Calculated properties

a-Si–As–Te (20 at.% Si, 9 at.% As and 71 at.% Te) | r2SCAN+rVV10 (remark: a learned potential made the glass) | volumetric mass density 4.873 g cm⁻³ | Young's modulus 17.624 GPa | CN_avg 2.567 | bond length (mean) 2.614 Å | ΔE$_{form}$ 0.053 eV atom⁻¹
a-ZrAlHfYO$_x$ (Zr:Al:Hf:Y = 47:31:11:11) | r2SCAN+rVV10 (remark: a learned potential made the glass) | density d 5.37 g cm⁻³